DFT results

formula; symmetry; system; method; remark; hole mass (harmonic mean over directions) [m_e]
CuFeBr2I2; P1; +2% biaxial strain in the (001) plane, other dimensions held; HSE06; doubtful; 2.499